compound, symmetry, case, functional, remark, result
amorphous Ba2Sc2O5 on GaN, -, -, r2SCAN with hybrid band edges, a learned potential made the glass; this method failed a lab check: barrier for electrons, electron barrier 1.321 eV
trigonal Ga6Zr10C, "P-31m, #162", -, r2SCAN, -, reflectance (450 nm) 44 %; reflectance (550 nm) 47 %; reflectance (633 nm) 52 %; reflectance (650 nm) 52 %
Mn3Co4Al, Cmmm, +0.75% biaxial strain in the (001) plane, GAM, -, density of states within about 0.2 eV of the Fermi level 1.125 states/eV per atom; spin polarisation near the Fermi level -7.96 %; largest spin moment on one atom 3.040 μB
Bi2PoSe2, R3m, "sheet, 1 layer", vdW-DF-C09, -, cleavage energy 0.54 J/m²